DFT results

We ran r2SCAN with spin–orbit coupling on HfCuSiAs (P4/nmm) (remark: The undoped crystal's own electrons and holes change the coefficient by 10 μV/K or more up to 10²¹ per cm³ at 300 K, up to 10²¹ at 600 K and up to 10²¹ at 900 K, and the second set's often at heavier doping and lower temperature too. Those values, of which some even have their sign reversed, hang on the overlap, and on giving electrons and holes the same relaxation time. r2SCAN can close a real gap) and found that its relaxation-time-normalized electrical conductivity of the undoped crystal parallel to the a axis at 300 K is 330 ×10¹⁸ per Ω m s, its relaxation-time-normalized electrical conductivity of the undoped crystal parallel to the a axis at 600 K is 320 ×10¹⁸ per Ω m s, its relaxation-time-normalized electrical conductivity of the undoped crystal parallel to the a axis at 900 K is 310 ×10¹⁸ per Ω m s, its intrinsic σ/τ along c at 300 K is 75 ×10¹⁸ per Ω m s, its intrinsic σ/τ along c at 600 K is 76 ×10¹⁸ per Ω m s and its intrinsic σ/τ along c at 900 K is 79 ×10¹⁸ per Ω m s.